Simulation summary

When orthorhombic Br5Cl7Sr6 [Amm2] is calculated with r2SCAN+rVV10, the E_above_hull is 103 meV per atom, the crystal binding energy relative to isolated atoms is 4.22 eV atom⁻¹ and the ρ_calc is 3.08 g/cm3.
We ran r²SCAN on cubic Cu2S [Pn-3m] and found that its E_above_hull is 101 meV per atom, its crystal binding energy relative to isolated atoms is 3.70 eV atom⁻¹ and its ρ_calc is 4.47 g/cm3. Experiment gives Cu2S (chalcocite, orthorhombic) a density of 5.6 g/cm³. Experiment gives Cu2S (phase not stated) a cohesive energy of 3.55 eV per atom (heats of formation).
We ran r2SCAN+rVV10 on monoclinic C2H6OS [P21/c] and found that its E_above_hull is 153 meV per atom, its crystal binding energy relative to isolated atoms is 3.83 eV atom⁻¹ and its ρ_calc is 1.37 g/cm3.
When Cs6H2BrF3 [C2/m] is calculated with r2SCAN+rVV10, the E_above_hull is 45 meV per atom, the crystal binding energy relative to isolated atoms is 2.98 eV atom⁻¹ and the ρ_calc is 4.13 g/cm3.
When CuAl2O4 [I41/amd] is calculated with r2SCAN+U, the E_above_hull is 42 meV per atom and the ρ_calc is 4.61 g/cm3. In the lab, CuAl2O4 (spinel, Fd-3m) shows a density of 4.625 g/cm³ (X-ray density).
We ran r2SCAN+rVV10 on orthorhombic Br6SrTh [Pmma] and found that its E_above_hull is 32 meV per atom, its crystal binding energy relative to isolated atoms is 4.26 eV atom⁻¹, its ρ_calc is 5.57 g/cm3 and its formation energy per atom including spin-orbit coupling is -2.108 eV atom⁻¹.
When C11H9AgClN3S [P-1] is calculated with r2SCAN+rVV10, the E_above_hull is 262 meV per atom, the crystal binding energy relative to isolated atoms is 4.92 eV atom⁻¹ and the ρ_calc is 2.08 g/cm3.
When monoclinic MnO4Ti [P2/c] is calculated with r2SCAN+U, the E_above_hull is 28 meV per atom and the ρ_calc is 4.75 g/cm3.
We ran r²SCAN on triclinic Ag4GeO4 [P-1] and found that its E_above_hull is 17 meV per atom, its crystal binding energy relative to isolated atoms is 3.67 eV atom⁻¹ and its ρ_calc is 7.21 g/cm3.
When tetragonal BaCd2F8Sr [I-4] is calculated with r²SCAN, the E_above_hull is 49 meV per atom, the crystal binding energy relative to isolated atoms is 4.39 eV atom⁻¹ and the ρ_calc is 5.28 g/cm3.
We ran r2SCAN+rVV10 on monoclinic Ba6SSe2Te3 [C2/m] and found that its E_above_hull is 21 meV per atom, its crystal binding energy relative to isolated atoms is 4.69 eV atom⁻¹, its ρ_calc is 4.98 g/cm3 and its formation energy per atom including spin-orbit coupling is -2.240 eV atom⁻¹.
We ran r2SCAN+rVV10 on monoclinic C12H12NO2P [P21] and found that its E_above_hull is 250 meV per atom, its crystal binding energy relative to isolated atoms is 4.96 eV atom⁻¹ and its ρ_calc is 1.43 g/cm3.
When monoclinic CaPRbS4 [P21/m] is calculated with r2SCAN+rVV10, the E_above_hull is 0.0 meV per atom, the crystal binding energy relative to isolated atoms is 4.05 eV atom⁻¹ and the ρ_calc is 2.66 g/cm3.
When Tl2PbPuBr8 [P2/m] is calculated with r2SCAN+rVV10, the E_above_hull is 80 meV per atom, the crystal binding energy relative to isolated atoms is 3.14 eV atom⁻¹, the ρ_calc is 5.57 g/cm3 and the formation energy per atom including spin-orbit coupling is -1.151 eV atom⁻¹.
When monoclinic AgGaTe3Zn [Cm] is calculated with r2SCAN+rVV10, the E_above_hull is 17 meV per atom, the crystal binding energy relative to isolated atoms is 2.93 eV atom⁻¹, the ρ_calc is 5.87 g/cm3 and the formation energy per atom including spin-orbit coupling is -0.354 eV atom⁻¹.
When ZnVP2O7 [P-1] is calculated with r2SCAN+U, the E_above_hull is 48 meV per atom and the ρ_calc is 3.94 g/cm3.
When monoclinic AuO9V3 [C2/c] is calculated with r²SCAN, the E_above_hull is 46 meV per atom, the crystal binding energy relative to isolated atoms is 5.29 eV atom⁻¹, the ρ_calc is 3.83 g/cm3 and the formation energy per atom including spin-orbit coupling is -1.991 eV atom⁻¹.
When monoclinic AgHgSbSe2 [P21/m] is calculated with r2SCAN+rVV10, the E_above_hull is 128 meV per atom, the crystal binding energy relative to isolated atoms is 2.49 eV atom⁻¹, the ρ_calc is 6.87 g/cm3 and the formation energy per atom including spin-orbit coupling is -0.059 eV atom⁻¹.
When tetragonal Cs2F5KOV [I4mm] is calculated with r2SCAN+U, the E_above_hull is 0.0 meV per atom and the ρ_calc is 4.24 g/cm3.
When monoclinic Cl2Cu2HgI2 [P2] is calculated with r2SCAN+rVV10, the E_above_hull is 41 meV per atom, the crystal binding energy relative to isolated atoms is 2.54 eV atom⁻¹, the ρ_calc is 5.61 g/cm3 and the formation energy per atom including spin-orbit coupling is -0.458 eV atom⁻¹.
When orthorhombic CrCs2NiS4 [Fddd] is calculated with r2SCAN+rVV10, the E_above_hull is 40 meV per atom, the crystal binding energy relative to isolated atoms is 3.86 eV atom⁻¹ and the ρ_calc is 3.85 g/cm3.
We ran r2SCAN+rVV10 on MnTc2O8 [C2/m] and found that its E_above_hull is 2 meV per atom, its crystal binding energy relative to isolated atoms is 5.24 eV atom⁻¹ and its ρ_calc is 4.05 g/cm3.
When rhombohedral Cu3S3Y [R-3] is calculated with r²SCAN, the E_above_hull is 0.0 meV per atom, the crystal binding energy relative to isolated atoms is 4.54 eV atom⁻¹ and the ρ_calc is 5.10 g/cm3. As measured, Cu3S3Y (trigonal, P-3) has a density of 4.9 g/cm³ (X-ray).
When Li6PoO6 [R-3m] is calculated with r²SCAN, the E_above_hull is 0.0 meV per atom, the crystal binding energy relative to isolated atoms is 3.99 eV atom⁻¹, the ρ_calc is 3.98 g/cm3 and the formation energy per atom including spin-orbit coupling is -1.729 eV atom⁻¹.
We ran r2SCAN+U on triclinic K2Mn(SeO4)2·2H2O [P-1] and found that its E_above_hull is 0.0 meV per atom and its ρ_calc is 3.10 g/cm3. In experiments on K2Mn(SeO4)2(H2O)2 (phase not stated), the density is 3.07 g/cm³.
We ran r²SCAN on monoclinic EuLiO6SrTe [Pc] and found that its E_above_hull is 23 meV per atom, its crystal binding energy relative to isolated atoms is 4.85 eV atom⁻¹, its ρ_calc is 6.32 g/cm3 and its formation energy per atom including spin-orbit coupling is -2.366 eV atom⁻¹.
When MgAlO(AsO4) [C2/c] is calculated with r²SCAN, the E_above_hull is 54 meV per atom, the crystal binding energy relative to isolated atoms is 5.19 eV atom⁻¹ and the ρ_calc is 3.82 g/cm3.
When Sr4Ce3NpN8 [R-3m] is calculated with r²SCAN, the E_above_hull is 8 meV per atom, the crystal binding energy relative to isolated atoms is 5.25 eV atom⁻¹, the ρ_calc is 6.82 g/cm3 and the formation energy per atom including spin-orbit coupling is -1.395 eV atom⁻¹.
When TaON [I41md] is calculated with r²SCAN, the E_above_hull is 74 meV per atom, the crystal binding energy relative to isolated atoms is 7.30 eV atom⁻¹, the ρ_calc is 8.93 g/cm3 and the formation energy per atom including spin-orbit coupling is -2.100 eV atom⁻¹.
We ran r2SCAN+rVV10 on SrAuScTe3 [Pnma] and found that its E_above_hull is 51 meV per atom, its crystal binding energy relative to isolated atoms is 4.16 eV atom⁻¹, its ρ_calc is 6.89 g/cm3 and its formation energy per atom including spin-orbit coupling is -1.239 eV atom⁻¹.
When monoclinic Br4Cl2K2Ti [C2/m] is calculated with r2SCAN+rVV10, the E_above_hull is 1 meV per atom, the crystal binding energy relative to isolated atoms is 3.53 eV atom⁻¹ and the ρ_calc is 3.35 g/cm3.
When trigonal ClGaHgTe [P3m1] is calculated with r2SCAN+rVV10, the E_above_hull is 105 meV per atom, the crystal binding energy relative to isolated atoms is 2.45 eV atom⁻¹, the ρ_calc is 5.63 g/cm3 and the formation energy per atom including spin-orbit coupling is -0.527 eV atom⁻¹.